Formula & Symmetry & Method & Result \\
\hline
SrMg₃₀FeO₃₂ & P4/mmm & DFT-HSE06 & sizes of the largest moments within atomic spheres (Fe) 3.33 μB \\
NaCoRhF₆ & P312 & DFT-HSE06 & sizes of the largest moments within atomic spheres (Co) 2.66 μB \\